With r2SCAN, we obtain for Al4Ir5V (P4/mmm) (remark: metallic, and in good metals electrons carry most of the heat) a K/G of 1.82, a longitudinal sound velocity v_L of 5.63 km/s, a sound velocity v_T (shear mode) of 3.17 km/s, an average speed of sound of 3.52 km/s, a Debye characteristic temperature of 440 K and a κ_ph,min of 1.2 W/(m·K).
Calculations on B2BaO6Ru (R-3c) with r2SCAN yield a K/G of 3.57, a longitudinal sound velocity v_L of 5.59 km/s, a sound velocity v_T (shear mode) of 2.52 km/s, an average speed of sound of 2.85 km/s, a Debye characteristic temperature of 366 K and a κ_ph,min of 1.1 W/(m·K).
With r2SCAN+rVV10, we obtain for C10H8ClMnN3O2 (P-1) a K/G of 2.41, a longitudinal sound velocity v_L of 3.14 km/s, a sound velocity v_T (shear mode) of 1.63 km/s, an average speed of sound of 1.82 km/s, a Debye characteristic temperature of 246 K and a κ_ph,min of 0.73 W/(m·K).
Calculations on O6PPbV (P21/c) with r2SCAN yield a K/G of 2.45, a longitudinal sound velocity v_L of 4.70 km/s, a sound velocity v_T (shear mode) of 2.42 km/s, an average speed of sound of 2.71 km/s, a Debye characteristic temperature of 344 K and a κ_ph,min of 0.96 W/(m·K).
Calculations on Sc3Hf3NbN8 (R-3m) with r2SCAN (remark: metallic, and in good metals electrons carry most of the heat) yield a K/G of 1.34, a longitudinal sound velocity v_L of 7.40 km/s, a sound velocity v_T (shear mode) of 4.53 km/s, an average speed of sound of 5.00 km/s, a Debye characteristic temperature of 650 K and a κ_ph,min of 1.7 W/(m·K).
Calculations on ordered Ba0.75Ca0.25Au (P4/mmm) with r2SCAN (remark: metallic, and in good metals electrons carry most of the heat) yield a K/G of 2.40, a longitudinal sound velocity v_L of 2.65 km/s, a sound velocity v_T (shear mode) of 1.37 km/s, an average speed of sound of 1.54 km/s, a Debye characteristic temperature of 148 K and a κ_ph,min of 0.31 W/(m·K).
Calculations on CrSe3Th (Pnma) with r2SCAN yield a K/G of 2.15, a longitudinal sound velocity v_L of 3.93 km/s, a sound velocity v_T (shear mode) of 2.11 km/s, an average speed of sound of 2.35 km/s, a Debye characteristic temperature of 243 K and a κ_ph,min of 0.55 W/(m·K).
With r2SCAN+rVV10, we obtain for Ag2VSe4 (P-42m) (remark: metallic, and in good metals electrons carry most of the heat) a K/G of 3.37, a longitudinal sound velocity v_L of 2.47 km/s, a sound velocity v_T (shear mode) of 1.14 km/s, an average speed of sound of 1.28 km/s, a Debye characteristic temperature of 127 K and a κ_ph,min of 0.29 W/(m·K).
Calculations on ordered Cd0.2Zn0.8Te (P3m1) with r2SCAN+rVV10 yield a K/G of 2.32, a longitudinal sound velocity v_L of 3.69 km/s, a sound velocity v_T (shear mode) of 1.93 km/s, an average speed of sound of 2.16 km/s, a Debye characteristic temperature of 208 K and a κ_ph,min of 0.44 W/(m·K).
With r2SCAN, we obtain for Ag3Sn (Cmcm) (remark: metallic, and in good metals electrons carry most of the heat) a K/G of 3.34, a longitudinal sound velocity v_L of 3.58 km/s, a sound velocity v_T (shear mode) of 1.65 km/s, an average speed of sound of 1.86 km/s, a Debye characteristic temperature of 208 K and a κ_ph,min of 0.54 W/(m·K).
Calculations on Mn9ScTi2 (R-3m) with r2SCAN (remark: metallic, and in good metals electrons carry most of the heat) yield a K/G of 0.92, a longitudinal sound velocity v_L of 5.35 km/s, a sound velocity v_T (shear mode) of 3.56 km/s, an average speed of sound of 3.90 km/s, a Debye characteristic temperature of 470 K and a κ_ph,min of 1.1 W/(m·K).
Calculations on B6Ba7NbO18 (R-3) with r2SCAN yield a K/G of 2.18, a longitudinal sound velocity v_L of 4.59 km/s, a sound velocity v_T (shear mode) of 2.45 km/s, an average speed of sound of 2.74 km/s, a Debye characteristic temperature of 331 K and a κ_ph,min of 0.87 W/(m·K).
Calculations on GeS2 (P42/nmc) with r2SCAN+rVV10 yield a K/G of 1.79, a longitudinal sound velocity v_L of 4.21 km/s, a sound velocity v_T (shear mode) of 2.38 km/s, an average speed of sound of 2.65 km/s, a Debye characteristic temperature of 280 K and a κ_ph,min of 0.63 W/(m·K). Experiment gives GeS2 (amorphous) a Debye temperature of 170 K (low-temperature limit).
Calculations on La2O7Pb4 (P-1) with r2SCAN+rVV10 yield a K/G of 1.93, a longitudinal sound velocity v_L of 2.65 km/s, a sound velocity v_T (shear mode) of 1.47 km/s, an average speed of sound of 1.63 km/s, a Debye characteristic temperature of 181 K and a κ_ph,min of 0.43 W/(m·K).
Calculations on Ba2V3F10 (C2/m) with r2SCAN+U yield a K/G of 2.56, a longitudinal sound velocity v_L of 4.74 km/s, a sound velocity v_T (shear mode) of 2.40 km/s, an average speed of sound of 2.69 km/s, a Debye characteristic temperature of 331 K and a κ_ph,min of 0.91 W/(m·K).
With r2SCAN, we obtain for Au4In2Rb (I4/mcm) (remark: metallic, and in good metals electrons carry most of the heat) a K/G of 3.29, a longitudinal sound velocity v_L of 2.87 km/s, a sound velocity v_T (shear mode) of 1.33 km/s, an average speed of sound of 1.50 km/s, a Debye characteristic temperature of 156 K and a κ_ph,min of 0.37 W/(m·K).